DFT results

Q: What does MACE-MPA-0 (machine-learned potential) give for HfPt6Al (Amm2)?
A: The unit cell volume (48 atoms) is 754.8 Å³.

Q: What does r²SCAN+rVV10 give for BiZnO2Cl (P4mm)?
A: The unit cell volume is 88.05 Å³ and the number of formula units Z is 1.

Task: estimate the MS0 result for Al2Mo5 (R-3m).
Answer: unit cell volume (hexagonal axes) 322.7 Å³, number of atoms in the cell 21 and volume per atom 15.37 Å³

Q: What does PET-MAD-S 1.6 (machine-learned potential) give for K2TaNbO6 (Imm2)?
A: The unit cell volume is 258.9 Å³ and the number of formula units Z is 2.